Simulation summary

## Pd₃S(111) surface [Cmcm]
r2SCAN results
surface energy σ: 1.15 J/m²